First-principles data

| Formula | Symmetry | Functional | Frequency of the highest phonon mode [cm⁻¹] | Average phonon frequency [cm⁻¹] | Debye temperature from the mean lattice vibrational frequency [K] | Maximum phonon gap width Δω_max [cm⁻¹] | ZPVE [meV atom⁻¹] | Constant-volume specific heat (Cv, 298 K) [J/(g K)] |
|---|---|---|---|---|---|---|---|---|
| AuSbTe | C2/c | r2SCAN+rVV10 | 174 | 103 | 198 | 11 | 19.2 | 0.164 |